{"formula": "GeMg2Ni2", "sg": "#71", "xc": "r2SCAN", "unit cell volume (10 atoms) [Å³]": 151.0}